Calculated properties

[r2SCAN] cubic MgVRh₂ (space group Fm3̄m, no. 225): net moment = 0.00 μB/formula unit
[r2SCAN] tetragonal MgWO₄ (space group I4₁/amd, no. 141): net moment = 0.00 μB/formula unit
[r2SCAN+U] tetragonal Yb₂VO₄ (space group I4₁/acd, no. 142) (remark: the magnetic order is undecided): net moment = 0.00 μB/formula unit
[r2SCAN] tetragonal LaRuRhP₂ (space group P4/nmm, no. 129) (remark: the magnetic order is undecided): net moment = 0.27 μB/formula unit
[r2SCAN] cubic TaCo₄Pd (space group F4̄3m, no. 216): net moment = 6.3 μB/formula unit
[r2SCAN] cubic ThMg₂ (space group Fd3̄m, no. 227): net moment = 0.00 μB/formula unit
[r2SCAN] rhombohedral Lu₃Au₃Sb₄ (space group R3m, no. 160): net moment = 0.00 μB/formula unit
[r2SCAN] hexagonal CoIrAl₆ (space group P6̄m2, no. 187): net moment = 0.00 μB/formula unit
[PBEsol] cubic MgZrCo₄ (space group F4̄3m, no. 216): net moment = 2.99 μB/formula unit
[r2SCAN] cubic Hf₂₆C (space group Im3̄m, no. 229) (remark: the magnetic order is undecided): net moment = 0.83 μB/formula unit
[PBEsol] monoclinic FeAlO₄ (space group P2₁/c, no. 14) (remark: not the ground state): net moment = 2.99 μB/formula unit
[r2SCAN] pyrochlore-type La₂Zr₂O₇: net moment = 0.00 μB/formula unit
[TM] orthorhombic HfFe₅B₂ (space group Immm, no. 71): net moment = 9.71 μB/formula unit
[r2SCAN+rVV10] monoclinic SiS₃ (space group C2, no. 5): net moment = 0.00 μB/formula unit
[r2SCAN] tetragonal NbFe₂Pt₉ (space group P4/mmm, no. 123): net moment = 0.00 μB/formula unit
[r2SCAN+U] MgCrVO4 (space group Imma): net moment = 1.00 μB/formula unit